Calculations on BaGe2P2 in P4_2mc with r2SCAN+rVV10 yield a magnetic moment per formula unit of 0.00 μB.

Calculations on W3MoTe8 in P-6m2 with r2SCAN+D4 yield a total spin moment per formula unit of 0.00 μB.

With r2SCAN+rVV10, we obtain for AgMg2AlSe4 in I-42m a net moment of 0.00 μB/formula unit.

Calculations on Ba2MgH6 in P-3m1 with r2SCAN+rVV10 yield a total magnetic moment per formula unit of 0.00 μB.

With LAK, we obtain for TiCrNiAl in F-43m (remark: another spin order may be lower) a total magnetic moment of 5.00 μB/formula unit.

Calculations on Y2Os2O7 in Fd-3m with HSE06 hybrid DFT (remark: the magnetic order is undecided) yield a total magnetic moment per formula unit of 0.00 μB.

With DFT (PBEsol), we obtain for YCoGa in Pnma a total magnetic moment of 0.00 μB per formula unit.

Calculations on uranium trisilicide in Pm-3m with DFT-LDA yield a magnetic moment per formula unit of 0.00 μB.

Calculations on MgBe2N2 in P-3m1 with HSE06+D3 yield a magnetic moment per formula unit of 0.00 μB.

With r2SCAN meta-GGA, we obtain for CuTiF7 in Imma a total magnetization of 0.00 μB per formula unit.

Calculations on CaLaMn4Ge4 in P4/mmm with PBEsol+SOC (remark: another spin order may be lower) yield a magnetic moment of 7.83 μB per formula unit.

With r2SCAN meta-GGA, we obtain for CuGaAl4Se8 in P-4 a total spin moment per formula unit of 0.00 μB.

With r2SCAN meta-GGA, we obtain for MgZnCo2F10 in C2 (remark: another spin order may be lower) a total spin moment of 8.00 μB/formula unit.

With r2SCAN0, we obtain for Heusler Ni2VSn (remark: in its own antiferromagnetic order) a net magnetic moment of 0.00 μB/formula unit.

With PBEsol+SOC, we obtain for ReFeRhGe in F-43m (remark: another spin order may be lower) a total spin moment of 2.58 μB/formula unit.

With r2SCAN meta-GGA, we obtain for Eu2SF2 in P-3m1 (remark: the magnetic order is undecided) a magnetic moment of 14.0 μB per formula unit.